Within r²SCAN, zirconium gallium antimonide (ZrGaSb) (No. 63) is found to have a volume of the conventional unit cell (12 atoms) of 256.8 Å³.
Within r²SCAN, B2 CdAu is found to have a volume of the conventional unit cell (Z = 1) of 37.84 Å³ and a volume per atom of 18.92 Å³.
Within GGA-PBEsol, intermetallic NbRh2Sn (No. 139) is found to have a volume of the conventional unit cell (8 atoms) of 126.7 Å³.
Within r²SCAN+U, K2Fe(SO4)2·6H2O Tutton salt is found to have a volume of the conventional unit cell (Z = 2) of 656.0 Å³.
Within PET-OMat-S (machine-learned potential), intermetallic TiNiCoAl (No. 216) is found to have a volume of the conventional unit cell (Z = 4) of 201.4 Å³ and a volume per atom of 12.59 Å³.
TaSiP (No. 129) was studied in GGA-PBEsol, where its volume of the conventional unit cell (6 atoms) equals 88.86 Å³.
intermetallic TiIrPdCu (No. 216) was studied in GGA-PBEsol, where its volume of the conventional unit cell equals 219.7 Å³ and its number of formula units Z equals 4.
K4Na2Li2Te3Se (No. 42) was studied in GGA-PBEsol, where its volume of the conventional unit cell equals 1463 Å³ and its number of atoms in the cell equals 48.